## Ag<sub>3</sub>CuO<sub>2</sub> (R-3m)
DFT (r2SCAN) results
energy separation between the two highest valence bands: 0.00 eV